Calculated properties

We ran r²SCAN+rVV10 on tetragonal SrWO<sub>4</sub>(112) on top of K2NiF4-type Ba<sub>2</sub>ZrS<sub>4</sub>(110) and found that its work of separation is 0.68 J/m², its shortest distance across is 2.55 Å and its interface dipole is 0.21 eV.
We ran r²SCAN+U shifted to the HSE06 gap on BaSrMn<sub>2</sub>O<sub>6</sub> (P6<sub>3</sub>/mmc, #194) and found that its refractive index at 589 nm (across c) is 2.37 and its refractive index at 589 nm (along c) is 2.51.
When TaNb<sub>3</sub>V<sub>4</sub>O<sub>20</sub> (Pm, #6) is calculated with r²SCAN, the density is 3.54 g/cm³, the energy above competing phases is 0 meV/atom and the cohesive energy is 6.42 eV/atom.
When the (10-10) surface of TiTaAl (P63/mmc) (7.9 Å film) is calculated with r²SCAN, the mean distance to the nearest neighbour is 2.634 Å, the distance between the film's outermost nuclei is 6.603 Å and the shortest distance between two atoms is 2.619 Å.